First-principles data

SrV2O6 (strontium metavanadate) (C222, no. 21), hole carriers by HSE06 with spin–orbit coupling (remark: The holes are so heavy that they may hop rather than move in bands, which the calculation assumes) -> highest power factor over relaxation time (300 K) 5.6 ×10¹⁰ W/(m K² s), highest power factor over relaxation time (600 K) 7.1 ×10¹⁰ W/(m K² s), highest power factor over relaxation time (900 K) 7.1 ×10¹⁰ W/(m K² s)
olivine-type magnesium thioaluminate, conduction electrons by HSE06 with spin–orbit coupling -> highest power factor over relaxation time (300 K) 7.4 ×10¹⁰ W/(m K² s), highest power factor over relaxation time (600 K) 19 ×10¹⁰ W/(m K² s)
rock-salt CaSe (Fm-3m), holes by r2SCAN with spin–orbit coupling -> highest power factor over relaxation time (300 K) 5.7 ×10¹⁰ W/(m K² s), highest power factor over relaxation time (600 K) 15 ×10¹⁰ W/(m K² s), highest power factor over relaxation time (900 K) 30 ×10¹⁰ W/(m K² s)
Ca3P2 (calcium phosphide) (C2/m, no. 12), conduction electrons by r2SCAN with spin–orbit coupling -> highest power factor over relaxation time (300 K) 17 ×10¹⁰ W/(m K² s), highest power factor over relaxation time (600 K) 34 ×10¹⁰ W/(m K² s), highest power factor over relaxation time (900 K) 43 ×10¹⁰ W/(m K² s)
beta-bismuth niobate, conduction electrons by HSE06 with spin–orbit coupling -> highest power factor over relaxation time (300 K) 13 ×10¹⁰ W/(m K² s), highest power factor over relaxation time (600 K) 17 ×10¹⁰ W/(m K² s), highest power factor over relaxation time (900 K) 19 ×10¹⁰ W/(m K² s)
CaGeO3 perovskite (Pnma), holes by r2SCAN with spin–orbit coupling -> highest power factor over relaxation time (300 K) 19 ×10¹⁰ W/(m K² s), highest power factor over relaxation time (600 K) 42 ×10¹⁰ W/(m K² s), highest power factor over relaxation time (900 K) 49 ×10¹⁰ W/(m K² s)
BaSe3 (P-421m), electrons by HSE06 with spin–orbit coupling -> highest power factor over relaxation time (300 K) 9.7 ×10¹⁰ W/(m K² s), highest power factor over relaxation time (600 K) 28 ×10¹⁰ W/(m K² s), highest power factor over relaxation time (900 K) 47 ×10¹⁰ W/(m K² s)
C2H3CuN4S (P21/c, no. 14), conduction electrons by r2SCAN with spin–orbit coupling (remark: The electrons are so heavy that they may hop rather than move in bands, which the calculation assumes) -> highest power factor over relaxation time (300 K) 7.6 ×10¹⁰ W/(m K² s), highest power factor over relaxation time (600 K) 9.2 ×10¹⁰ W/(m K² s), highest power factor over relaxation time (900 K) 8.6 ×10¹⁰ W/(m K² s)